First-principles data

crystal	symmetry	method	result
MnCo5	P4/mmm	r²SCAN	σ_abs/V for a small spherical nanoparticle in water at λ = 400–700 nm 14 μm²/μm³; σ_abs/V for a small spherical nanoparticle in water at λ = 700–1350 nm 5.5 μm²/μm³
Rb3Nb(O2)4	I-42m	r²SCAN	Raman shift Δν̃ of the most intense peak 910 cm⁻¹; percentage of the total Raman spectral area in the strongest line 23; Raman efficiency dS/dΩ of the most intense line 66 ×10⁻⁹ per cm per sr; total Raman scattering efficiency 290 ×10⁻⁹ per cm per sr; isotropic average of the electronic dielectric tensor 2.67
Rb2NaReO4	I-4	r²SCAN	conduction-band density-of-states effective mass 1.8 m₀; effective density of states in the conduction band at room temperature 6.1e+19 per cm³; splitting between the lowest and second-lowest conduction bands 0.38 eV; effective hole mass 6.4 m₀; hole DOS mass mdh 15 m₀; effective DOS Nv (T = 300 K) 1.5e+21 per cm³
Li3TaO4	C2/m	r²SCAN	cohesive energy with SOC 5.60 eV per atom